crystal; space group; case; functional; remark; result
rhombohedral Sr2NI(0001) on tetragonal CuGaSe2(101); -; -; r2SCAN+rVV10 with HSE06 band edges; -; "valence band offset ΔEv (positive if lower in CuGaSe2) -0.716 eV; conduction band offset ΔEc (positive if lower in CuGaSe2) 0.719 eV"
Hg2Rb3F9; No. 164; -; r2SCAN shifted to the HSE06 gap; -; "calculated absorption onset energy minus bandgap 0.00 eV; direct absorption onset at α = 10 μm⁻¹ 0.68 eV; optical absorption coefficient for vertical transitions at a wavelength of 589 nm 15 per μm; photovoltaic efficiency limit of a 0.5 μm film from direct optical transitions 12.9 %"
C2/c Bi2Ti4O11(20-1) on P-3m1 HfS2(0001); -; -; r2SCAN+rVV10 with HSE06 band edges; -; "valence band offset ΔEv (positive if lower in HfS2) 0.168 eV; conduction band offset ΔEc (positive if lower in HfS2) 1.88 eV"
ordered Cd0.5Zn0.5S; No. 122; -; r2SCAN meta-GGA; -; "largest component of the Pockels tensor 2.98 pm/V; largest EO figure of merit n³r 38.4 pm/V; maximum n³r/ε with ε along the applied field 4.28 pm/V"
YFeSbO6; P312; -; HSE06 hybrid DFT; -; "largest absolute integrated magnetization in any Fe atomic sphere 3.36 μB; largest absolute integrated magnetization in any O atomic sphere 0.11 μB"
In4Ir3; No. 166; -; r2SCAN meta-GGA; -; cell volume per atom 18.5 Å³/atom
Al3Ga2Mg2; No. 65; -; r2SCAN meta-GGA; -; "volume-normalised absorption cross-section of a small spherical particle in water over 400–700 nm 5.0 μm²/μm³; volume-normalised absorption cross-section of a small spherical particle in water over 700–1350 nm 1.3 μm²/μm³"
ZrBiSbO6; No. 163; -; r2SCAN with spin–orbit coupling; -; Eg (r2SCAN+SOC) 2.37 eV
Rb2SrCr2O8; R-3m; -; r2SCAN meta-GGA; -; E(VB) − E(VB−1) 0.01 eV
Te2O5; P21; electrons; HSE06 with spin–orbit coupling; -; "largest ratio of power factor to scattering time at 300 K 5.8 ×10¹⁰ W/(m K² s); largest ratio of power factor to scattering time at 600 K 15 ×10¹⁰ W/(m K² s); largest ratio of power factor to scattering time at 900 K 24 ×10¹⁰ W/(m K² s)"
C9H10N4O2; No. 2; -; r2SCAN+rVV10; -; incompressibility 13 GPa
Cu21OTe16; No. 6; -; r2SCAN meta-GGA; -; "crystallographic density Dx 7.09 g/cm^3; decomposition energy (negative if stable) 59 meV/atom; energy of cohesion 3.25 eV per atom; density of states at the Fermi level 0.48 per eV per atom"
V5Ge; Cmmm; -; r2SCAN meta-GGA; -; magnetic moment 0.00 μ_B/atom
MnSrLi2Cl8; No. 2; -; r2SCAN+U+rVV10; -; "electron effective mass at 17° from the a axis 6.2 m_e; electron m* at 24° relative to [1−11] 21 m_e; electron m* at 13° relative to [1−1−1] 44 m_e"
Sr3(BO3)P; P63/mmc; (0001) surface; r2SCAN+rVV10; may be polar; surface energy per unit area 1.05 J m⁻²
NiSi4P4; P1; -; HSE06 hybrid DFT; -; calculated band gap Eg 0.14 eV
Al2O3-SiO2 glass (42.9 mol% Al2O3, balance SiO2); -; -; r2SCAN+rVV10; a learned potential made the glass; "mean Born effective charge of aluminum 2.73 e; mean Born effective charge of oxygen -1.71 e; mean Born effective charge of silicon 3.16 e"
SnCa8GeP2; No. 139; external pressure of 2 GPa; r2SCAN meta-GGA; -; minimum optical phonon frequency ω_min at the Γ point (imaginary modes negative) 79.23 cm-1
LaAu3C3; P-1; -; r2SCAN meta-GGA; -; "crystallographic density Dx 10.82 g/cm^3; decomposition energy (negative if stable) 102 meV/atom; energy of cohesion 5.63 eV per atom; density of states at the Fermi level 0.23 per eV per atom"
HgZnZr2Sc8; No. 139; +2% [110] uniaxial strain; HSE06 hybrid DFT; -; calculated band gap Eg 0.00 eV
CuTi4; No. 139; -; SevenNet-l3i5 (machine-learned potential); -; heat of formation -0.06 eV per atom
ErScNi; Pmc21; (010) surface, no spin; r2SCAN meta-GGA; -; surface energy per unit area 1.18 J m⁻²
Ga3InAs2Sb2; No. 160; -; PET-MAD-S 1.6 (machine-learned potential); -; "C44 27.73 GPa; Voigt-Reuss-Hill Poisson ratio ν_VRH 0.258; estimated Vickers hardness (empirical correlation) 4.689 GPa; longitudinal sound speed in the polycrystalline material 4.173 km s⁻¹; polycrystalline shear wave velocity 2.384 km s⁻¹; Debye temperature (elastic) 262.1 K"
SnTi2O6; No. 162; vacancy on the O sublattice; DD-RSH-CAM; further charges may be stable; "(2+/0) charge transition level above the VBM 3.33 eV; (2+/0) charge transition level below the CBM 1.04 eV"